1. NiSb2 in Fm-3m: DFT (r2SCAN) crystal density 7.783 g cm⁻³, mean NN distance 2.756 Å, lattice parameter a 6.365 Å, average distance from the Ni site to its 8 nearest neighbors 2.756 Å; vs experiment: NiSb2 (nisbite, Pnnm): density = 8 g/cm³ (calculated from X-ray cell)
2. rhombohedral BaLa3Sb3 in R3c: r2SCAN+rVV10 crystal density 6.40 g cm⁻³, ΔE vs. competing phases 36 meV per atom, crystal binding energy relative to isolated atoms 4.65 eV atom⁻¹, DOS at the Fermi level 1.03 per eV per atom
3. Nb3Sb in Pm-3n: DFT (r2SCAN) crystal density 9.03 g cm⁻³, ΔE vs. competing phases -140 meV per atom, crystal binding energy relative to isolated atoms 5.82 eV atom⁻¹, DOS at the Fermi level 0.33 per eV per atom; vs experiment: density = 9.126 g/cm³ (β-W)
4. orthorhombic CaRhAs2 in Pnma: DFT (r2SCAN) crystal density 6.00 g cm⁻³, ΔE vs. competing phases 52 meV per atom, crystal binding energy relative to isolated atoms 4.20 eV atom⁻¹, DOS at the Fermi level 0.45 per eV per atom
5. trigonal SrGa2Ge2 in P-3m1: DFT (r2SCAN) crystal density 5.33 g cm⁻³, ΔE vs. competing phases 36 meV per atom, crystal binding energy relative to isolated atoms 3.44 eV atom⁻¹, DOS at the Fermi level 0.14 per eV per atom
6. monoclinic Sc5HfN4 in C2/m: DFT (r2SCAN) crystal density 5.46 g cm⁻³, ΔE vs. competing phases 49 meV per atom, crystal binding energy relative to isolated atoms 6.28 eV atom⁻¹, DOS at the Fermi level 0.33 per eV per atom
7. hexagonal SnTaSe2 in P-6m2: DFT (r2SCAN) crystal density 8.02 g cm⁻³, ΔE vs. competing phases 28 meV per atom, DOS at the Fermi level 0.31 per eV per atom
8. YAG (YAG): SCAN crystal density 4.58 g cm⁻³; vs experiment: density = 4.57 g/cm³ (cubic, single crystal, synthetic)
9. orthorhombic Ca3Ti2O7 in Cmcm: DFT (r2SCAN) crystal density 3.82 g cm⁻³; vs experiment: Ca3Ti2O7 (Cmc21): density = 3.75 g/cm³ (annealed at 1200 C)
10. orthorhombic cadmium titanate (CdTiO3) in Pmc21: DFT (r2SCAN) crystal density 6.28 g cm⁻³; vs experiment: CdTiO3 (orthorhombic, Pnma): density = 6.5 g/cm³ (298 K)
11. monoclinic MgBe2Se3 in Cc: DFT (r2SCAN) crystal density 3.88 g cm⁻³, ΔE vs. competing phases 49 meV per atom, crystal binding energy relative to isolated atoms 3.89 eV atom⁻¹
12. monoclinic InSb2Se in C2/m: rev-vdW-DF2 crystal density 6.18 g cm⁻³, ΔE vs. competing phases 62 meV per atom, DOS at the Fermi level 0.22 per eV per atom
13. tetragonal LaRh2B2O in I4/mmm: DFT (r2SCAN) crystal density 8.348 g cm⁻³, mean NN distance 1.952 Å, lattice parameter a 3.885 Å, c-axis lattice parameter 10.07 Å, average distance from the O site to its 2 nearest neighbors 1.538 Å
14. Tb2SeS2 in Pnma: HSEsol crystal density 7.01 g cm⁻³, ΔE vs. competing phases -10 meV per atom
15. tetragonal YVNi in P-4m2: DFT (r2SCAN) crystal density 6.34 g cm⁻³, ΔE vs. competing phases 204 meV per atom, crystal binding energy relative to isolated atoms 4.53 eV atom⁻¹, DOS at the Fermi level 0.98 per eV per atom
16. tetragonal zinc tin nitride (ZnSnN2) in P-4m2: r2SCAN+rVV10 crystal density 6.59 g cm⁻³, ΔE vs. competing phases 10 meV per atom, crystal binding energy relative to isolated atoms 3.80 eV atom⁻¹
17. triclinic Fe7Al12 in P-1: DFT (r2SCAN) crystal density 4.61 g cm⁻³
18. orthorhombic LiCaAs in Pnma: r2SCAN+rVV10 crystal density 3.34 g cm⁻³, ΔE vs. competing phases -85 meV per atom, crystal binding energy relative to isolated atoms 3.54 eV atom⁻¹
19. triclinic cupric oxide (CuO) in P-1: r2SCAN+U+rVV10 crystal density 6.63 g cm⁻³, ΔE vs. competing phases 47 meV per atom; vs experiment: CuO (C2/c): density = 6.5 g/cm³ (298 K)
20. trigonal CaAlSnH in P3m1: DFT (r2SCAN) crystal density 3.755 g cm⁻³, mean NN distance 2.157 Å, lattice parameter a 4.408 Å, c-axis lattice parameter 4.909 Å, average distance from the Ca site to its 3 nearest neighbors 2.569 Å
21. triclinic BaCrHfO6 in P-1: DFT (r2SCAN) crystal density 6.05 g cm⁻³, ΔE vs. competing phases 60 meV per atom, crystal binding energy relative to isolated atoms 6.14 eV atom⁻¹
22. trigonal Ra2BaO3 in P-3m1: DFT (r2SCAN) crystal density 7.75 g cm⁻³, ΔE vs. competing phases 4 meV per atom, crystal binding energy relative to isolated atoms 4.85 eV atom⁻¹
23. amorphous Co77Y23: DFT (r2SCAN) (remark: a learned potential made the glass) mass per unit volume 7.203 g cm⁻³, ΔEf 0.012 eV atom⁻¹
24. a-Zr67N33: DFT (r2SCAN) (remark: a learned potential made the glass; some cells are partly ordered) volumetric mass density 6.50 g cm⁻³